Calculated properties

Bi4V2O11 [P-1, #2], O interstitial (O_i) by r2SCAN with HSE06 band edges (remark: further charges may be stable) -> number of unpaired electrons (q = +2) 0.00, number of unpaired electrons (q = +1) 1, number of unpaired electrons (q = -2) 0.00
P2Se [P21/m, #11], 600 K by r2SCAN+rVV10 -> third-order anharmonic force in classically sampled thermal configurations as a percent of the harmonic force 22, four-phonon percentage of the total scattering rate of heat-carrying phonons 15, 100 × κC/(κP + κC) 2
Mg2ZnN2 [I4/mmm], at 600 K by r2SCAN -> cutoff frequency for 50% of the phonon heat transport 108 1/cm, cutoff frequency for 90% of the phonon heat transport 340 1/cm
Ba2AgPuO6 [I4/m, #87] by r2SCAN -> magnetic moment 0.0 μB per atom
Sc3Ru2Co, film, in (110) orientation,, roughly 9 Å in thickness, corresponding to a {110} face of the cubic parent by BEEF-vdW -> vacuum work function 4.1 eV
Al3Sc(111) on RuO2(110) (rutile structure) by r2SCAN+rVV10 (remark: this method failed its lab check) -> W_sep 3.98 J/m², interfacial work of adhesion (bounded above by 2γ of the metal) 3.00 J/m², wetting angle θ 0 °
HfZr2Ge2 [P4/mbm, #127] by r2SCAN -> ε2 at 3 eV excluding the intraband (Drude) term 14, ε2 at 5 eV excluding the intraband (Drude) term 12
Rb4Sr2ZrNbO7N [Pc, #7] by r2SCAN+U ΔSCF, scaled to measurement -> estimated lowest 4f→5d absorption energy of Ce³⁺ 2.11 eV
amorphous Ga0.8B0.2O0.91N0.39 on GaN by dielectric-dependent PBE0 (remark: a learned potential made the glass) -> calculated insulator bandgap Eg 3.967 eV
Al2CF2 [R-3m, #166] by GW (G0W0@r2SCAN) -> calculated bandgap 3.1 eV
Zn3SeC3 [P-6m2, #187] by SevenNet-l3i5 (machine-learned potential) -> lowest zone-center optical phonon frequency (negative if imaginary) -182.8 1/cm
Ta2TiN3 [Cm, #8] by PBEsol+DMFT -> long-time d-shell moment in the paramagnet (maximum over sites) 0.196 Bohr magnetons, maximum instantaneous local moment of a d shell 1.436 Bohr magnetons, effective mass enhancement 1.116
PdAuBi2 [P-3m1] by r2SCAN -> energy width ΔE of the hyperbolic window 0.00 eV, interband ε2 averaged over 800–2500 nm 49
Sr3H5Cl [Cmcm] by r2SCAN -> H 1s PDOS per atom integrated over occupied states 1.7, barycentre of the filled part of the H 1s band referenced to the valence band edge Ev -1.99 eV, Cl 3p PDOS per atom integrated over occupied states 5.8, barycentre of the filled part of the Cl 3p band referenced to the valence band edge Ev -4.31 eV
CsTl2MoCl8 [P2/m, #10] by r2SCAN+U+rVV10 -> energy above hull (E_hull) 114 meV/atom, mass per unit volume 4.45 g/cc, ΔEf with SOC -1.217 eV per atom
RuTeS [P21/c, #14] by r2SCAN+rVV10 -> V/N 19 Å³ per atom